We ran vdW-DF-cx on Sn2As2Te5 (P-3m1, #164) and found that its volume of the conventional unit cell (9 atoms) is 260.2 Å³.

When Se6Br2Cl2 (P-1) is calculated with r2SCAN+rVV10, the volume of the conventional unit cell is 278.5 Å³ and the number of formula units Z is 1.

We ran r2SCAN+D4 on CNCl3 (Cmc21, #36) and found that its volume of the conventional unit cell is 461.6 Å³ and its number of formula units Z is 4.

When chalcopyrite CuAlS2 (I-42d) is calculated with DFT (r2SCAN), the volume of the conventional unit cell (16 atoms) is 293.8 Å³.

We ran PET-OMat-S (machine-learned potential) on Pt2CoFe (Pmmm, #47) and found that its volume of the conventional unit cell (4 atoms) is 52.41 Å³.

When YAuZn (Pnma) is calculated with PET-OMAD-S (machine-learned potential), the volume of the conventional unit cell is 237.3 Å³, the number of formula units Z is 4 and the volume per atom is 19.78 Å³.

When RbNaNb2O6 (Amm2) is calculated with DFT (r2SCAN), the volume of the conventional unit cell is 264.2 Å³ and the number of formula units Z is 2.

When titanium disulfide (TiS2) (P21/c, #14) is calculated with DFT (r2SCAN), the volume of the conventional unit cell is 215.1 Å³, the number of formula units Z is 4 and the volume per atom is 17.93 Å³.

We ran DFT (r2SCAN) on Al2BeTe4 (I-4, #82) and found that its volume of the conventional unit cell (14 atoms) is 408.7 Å³ and its volume per atom is 29.19 Å³.

When La9Mn2I8 (P-3m1) is calculated with DFT-PBE, the volume of the conventional unit cell is 599.5 Å³, the number of atoms in the cell is 19 and the volume per atom is 31.55 Å³.

We ran MACE-MPA-0 (machine-learned potential) on ZnNi2Mn (R-3m, #166) (remark: not the ground state) and found that its volume of the conventional unit cell (hexagonal axes) is 146.2 Å³ and its number of atoms in the cell is 12.

We ran r2SCAN+U on K2MoBr6 (I4/m) and found that its volume of the conventional unit cell is 574.9 Å³ and its number of atoms in the cell is 18.

We ran DFT (r2SCAN) on In2Ba5Se8 (Fmm2, #42) and found that its volume of the conventional unit cell (Z = 4) is 2093 Å³.

We ran r2SCAN+rVV10 on BiScSr (I4/mmm, #139) and found that its volume of the conventional unit cell is 376.8 Å³ and its number of atoms in the cell is 12.

We ran PET-OMat-S (machine-learned potential) on CoAu2Nb (P4/mmm, #123) (remark: doubtful: it relaxed to a cell whose proportions differ from the given one's by over 8%) and found that its volume of the conventional unit cell (Z = 1) is 64.86 Å³ and its volume per atom is 16.22 Å³.

We ran DFT (r2SCAN) on Mg4Rb2KCsSb4 (I4mm, #107) and found that its volume of the conventional unit cell is 825.8 Å³ and its number of atoms in the cell is 24.

We ran DFT (r2SCAN) on ScGaBiAlO6 (R3) and found that its volume of the conventional unit cell (hexagonal axes, Z = 3) is 325.8 Å³.

We ran r2SCAN+U on CoMgO3 (P-1, #2) and found that its volume of the conventional unit cell is 93.70 Å³ and its number of atoms in the cell is 10.

We ran SOGGA on Cu4ZrMg2Ge (P4/mmm, #123) and found that its volume of the conventional unit cell is 119.6 Å³ and its number of formula units Z is 1.

When FeTlSe2 (C2/m, #12) is calculated with DFT (r2SCAN), the volume of the conventional unit cell is 435.0 Å³, the number of atoms in the cell is 16 and the volume per atom is 27.19 Å³.

When Fe2RuPb (Fm-3m) is calculated with DFT-PBEsol, the volume of the conventional unit cell is 232.0 Å³, the number of formula units Z is 4 and the volume per atom is 14.50 Å³.

We ran HSE06+D3 on SnF4 (I-43m) (remark: doubtful: two programs disagree under rev-vdW-DF2) and found that its volume of the conventional unit cell (10 atoms) is 139.8 Å³.

When Au6BaSi2 (P4/mmm, #123) is calculated with DFT (r2SCAN), the volume of the conventional unit cell is 209.2 Å³ and the number of formula units Z is 1.

When In4C2Ge (R3m, #160) is calculated with DFT (LDA), the volume of the conventional unit cell (hexagonal axes, Z = 3) is 411.0 Å³.

We ran SevenNet-l3i5 (machine-learned potential) on Ca2PdPtN2 (Pmmm) and found that its volume of the conventional unit cell (Z = 1) is 100.8 Å³ and its volume per atom is 16.80 Å³.

When titanium dioxide (TiO2) (Fd-3m, #227) is calculated with PBE+U, the volume of the conventional unit cell (Z = 8) is 616.4 Å³.

When MnP-type nickel germanide is calculated with PET-OMAD-S (machine-learned potential), the volume of the conventional unit cell is 104.8 Å³ and the number of formula units Z is 4.

When GaGeSb (P-3m1, #164) is calculated with hybrid DFT (HSE06), the volume of the conventional unit cell is 162.6 Å³, the number of atoms in the cell is 6 and the volume per atom is 27.10 Å³.

We ran CHGNet 0.3.0 (machine-learned potential) on hexagonal Mn5Ge3 (P63/mcm, #193) and found that its volume of the conventional unit cell is 220.1 Å³ and its number of atoms in the cell is 16.

When Ag2SnPbI6 (P4/m) is calculated with PET-OMAD-S (machine-learned potential), the volume of the conventional unit cell (Z = 1) is 401.2 Å³ and the volume per atom is 40.12 Å³.

When ReSrF6 (Fm-3m, #225) is calculated with DFT (r2SCAN), the volume of the conventional unit cell is 665.0 Å³, the number of atoms in the cell is 32 and the volume per atom is 20.78 Å³.

We ran DFT (r2SCAN) on InAg2Au6 (C2/m, #12) and found that its volume of the conventional unit cell is 321.4 Å³, its number of formula units Z is 2 and its volume per atom is 17.85 Å³.